Simulation summary

Formula & Space group & Functional & Remark & Result \\
\hline
VNbS₃Te & #156 & rVV10 & another spin order may be lower & total magnetic moment per formula unit 0.75 μB \\
LaCoAsO & P4/nmm & r2SCAN & the magnetic order is undecided & magnetic moment 0.63 μB/formula unit \\